## AgZnVO4 (space group I-4)
r2SCAN results
electron effective mass: 1.49 m₀

## tetragonal Fr₂NaNiF₆ (space group I4/mmm, tetragonal)
r2SCAN+U results
electron effective mass: 9.80 m₀

## PbCdCoO4 (space group Imma)
r2SCAN+U results
electron effective mass: 0.28 m₀

## monoclinic Na₃Ni₂RuO₆ (space group C2/m, monoclinic)
r2SCAN+U results
electron effective mass: 1.40 m₀

## hexagonal AlSe (space group P6₃mc, hexagonal)
r2SCAN+rVV10 results
electron effective mass: 0.53 m₀

## rhombohedral BiAlO₃ (space group R3m, rhombohedral)
r2SCAN results
electron effective mass: 0.34 m₀

## monoclinic LaAtCl₂ (space group P2₁/m, monoclinic)
r2SCAN+rVV10 results
electron effective mass: 34.00 m₀

## CsBrO4 (space group I41/amd)
r2SCAN results
electron effective mass: 0.72 m₀

## Na2YBiTe4 (space group P2/m)
r2SCAN results
remark: doubtful
electron effective mass: 0.22 m₀

## monoclinic AlGaO₃ (space group C2/c, monoclinic), +1.6% biaxial strain in the (001) plane
r2SCAN results
electron effective mass: 0.34 m₀

## cubic SrMgYTaO₆ (space group F4̄3m, cubic)
PBEsol results
remark: doubtful: two programs disagree under PBEsol
electron effective mass: 0.99 m₀

## monoclinic GaGeBr₅ (space group Cc, monoclinic)
r2SCAN+rVV10 results
electron effective mass: 0.93 m₀

## tetragonal CuZn₂GaS₄ (space group I4̄2m, tetragonal)
r2SCAN results
electron effective mass: 0.20 m₀

## cubic Rb₂AuBr (space group Fm3̄m, cubic)
vdW-DF-cx results
electron effective mass: 0.44 m₀

## trigonal Zn₆S₃Se₂Te (space group P3m1, trigonal)
PBEsol results
remark: doubtful: the gap is so narrow that the bands may be inverted
electron effective mass: 0.12 m₀

## orthorhombic TlEuPS₄ (space group Pnma, orthorhombic)
r2SCAN+rVV10 results
electron effective mass: 0.65 m₀

## monoclinic LaY₄AlO₉ (space group Cm, monoclinic)
SCAN results
remark: doubtful
electron effective mass: 0.86 m₀

## monoclinic CdPbSe₂ (space group C2/m, monoclinic)
r2SCAN results
electron effective mass: 0.26 m₀

## Bi2Se2S (space group R3m)
r2SCAN+rVV10 results
electron effective mass: 0.22 m₀

## Na3Ga(HPO4)(PO4)(OH) (space group C2/m)
r2SCAN results
electron effective mass: 0.50 m₀

## triclinic ordered Cs₀.₅Rb₂.₅AuC₄N₄ (space group P1, triclinic)
HISS+SOC results
remark: doubtful: the cell isn't fully relaxed
electron effective mass: 1.32 m₀

## tetragonal ScGe₂NbO₈ (space group I4̄m2, tetragonal)
mBJ results
remark: doubtful
electron effective mass: 3.21 m₀

## rhombohedral Ba₂La₂NiW₂O₁₂ (space group R3̄m, rhombohedral)
r2SCAN+U results
electron effective mass: 2.90 m₀

## tetragonal CsNi(CN)₂Br (space group I4/mmm, tetragonal)
r2SCAN results
electron effective mass: 7.20 m₀

## monoclinic La₃Al₁₅Ge₅O₃₇ (space group Cc, monoclinic)
PBEsol results
remark: doubtful: the cell isn't fully relaxed
electron effective mass: 0.47 m₀

## tetragonal LiNa₂BN₂ (space group I4/mmm, tetragonal)
r2SCAN results
electron effective mass: 0.49 m₀

## monoclinic AuAgS₄ (space group P2/c, monoclinic)
r2SCAN results
electron effective mass: 0.30 m₀

## monoclinic BaAgAuGeS₄ (space group C2, monoclinic)
r2SCAN+rVV10 results
electron effective mass: 0.44 m₀

## C10H10Ru (space group Pnma), +1.5% shear strain between [100] and [001]
r2SCAN+D3(BJ) results
electron effective mass: 1.35 m₀

## half-Heusler TaIrSn
WC results
electron effective mass: 0.27 m₀

## monoclinic Sr₂SiF₈ (space group C2/m, monoclinic)
r2SCAN results
electron effective mass: 0.58 m₀

## orthorhombic Ba₂ZrO₄ (space group Pbam, orthorhombic)
r2SCAN results
electron effective mass: 0.67 m₀